Computed values

Calculations on conduction electrons in ZnCa2P2 in Cmc21, no. 36 with HSE06 + SOC yield a highest power factor normalised by the relaxation time at 300 K of 8.2 ×10¹⁰ W/(m K² s), a highest power factor normalised by the relaxation time at 600 K of 22 ×10¹⁰ W/(m K² s) and a highest power factor normalised by the relaxation time at 900 K of 37 ×10¹⁰ W/(m K² s).